Simulation summary

Task: estimate the r²SCAN result for Pd$_{4}$Pt$_{5}$Al$_{4}$ in #87.
Answer: conventional cell volume 379.1 Å³, number of formula units Z 2 and volume per atom 14.58 Å³

Task: estimate the PBE result for mawbyite (H$_{2}$PbFe$_{2}$As$_{2}$O$_{10}$).
Answer: volume of the conventional unit cell 409.5 Å³ and number of atoms in the cell 34

Q: What does r²SCAN give for Ga$_{3}$AlN$_{4}$ in #8?
A: The volume of the conventional unit cell is 178.7 Å³, the number of formula units Z is 2 and the volume per atom is 11.17 Å³.

Q: What does r²SCAN give for Y2AlGaO4S2 in I4mm?
A: The unit cell volume (20 atoms) is 300.0 Å³ and the volume per atom is 15.00 Å³.

Task: estimate the AM05 result for TiCuAl$_{2}$ in #99.
Answer: cell volume (4 atoms) 58.00 Å³ and volume per atom 14.50 Å³

Q: What does PBEsol give for NaYTe$_{4}$O$_{10}$ in #133?
A: The unit cell volume is 1071 Å³, the number of atoms in the cell is 64 and the volume per atom is 16.74 Å³.

Q: What does LDA give for SrCa2Te3 in Immm?
A: The conventional cell volume (12 atoms) is 378.6 Å³.

Task: estimate the r2SCAN+rVV10 result for MnCuSeAt in #156.
Answer: cell volume (Z = 1) 105.2 Å³